Computed values

Calculations on TaGe(110) surface (space group Pnma) with r2SCAN (remark: on (110), next to Ta) yield a dissociative adsorption barrier of gas-phase CH4 (r2SCAN) of 0.965 eV and a CH4 dissociation TS energy (r2SCAN) of 0.97 eV.
With r2SCAN, we obtain for the (010) surface of perovskite YTiO3 (space group Pnma) (remark: on (010), C next to Y, H to O and Y) a dissociative adsorption barrier of gas-phase CH4 (r2SCAN) of 0.92 eV, a r2SCAN activation energy for dissociation of adsorbed CH4 of 1.09 eV and a CH4 dissociation TS energy (r2SCAN) of 0.92 eV.